Calculated properties

At the r²SCAN level, Ti6Pt5Ga [C2/m] shows a unit-cell volume of 369.8 Å³ and a number of formula units Z of 2. At the rev-vdW-DF2 level, Ga2B2N3As [R3m] shows a unit-cell volume (hexagonal axes, Z = 3) of 258.6 Å³. At the r2SCAN+U level, BiCoGeO5 [Pbam] shows a unit-cell volume of 357.8 Å³, a number of formula units Z of 4 and a volume per atom of 11.18 Å³. At the GGA-PBEsol level, Ag2AlGaS4 [C2] (remark: doubtful: it relaxed to a cell whose proportions differ from the given one's by over 8%) shows a unit-cell volume of 332.7 Å³ and a number of atoms in the cell of 16. At the PET-OMAD-S (machine-learned potential) level, rock-salt tungsten carbide shows a unit-cell volume of 82.24 Å³ and a number of atoms in the cell of 8. At the rev-vdW-DF2 level, HBr3 [P21/m] shows a unit-cell volume (8 atoms) of 223.3 Å³. At the r²SCAN level, Ni7In4 [P63/mmc] shows a unit-cell volume (Z = 2) of 310.6 Å³. At the GGA-PBEsol level, TiAu2 [P6/mmm] shows a unit-cell volume of 49.61 Å³ and a number of atoms in the cell of 3.